| Compound | Space group | Functional | N 2p orbital occupancy per atom | Barycentre of the filled part of the N 2p band referenced to the valence band edge Ev [eV] | H 1s orbital occupancy per atom | Barycentre of the filled part of the H 1s band referenced to the valence band edge Ev [eV] | Cu 3d orbital occupancy per atom | Barycentre of the filled part of the Cu 3d band referenced to the valence band edge Ev [eV] |
|---|---|---|---|---|---|---|---|---|
| C4H8Br2CuN2O4 | C2/c | r2SCAN+rVV10 | 2.2 | -7.37 | 0.5 | -7.30 | 9.3 | -2.03 |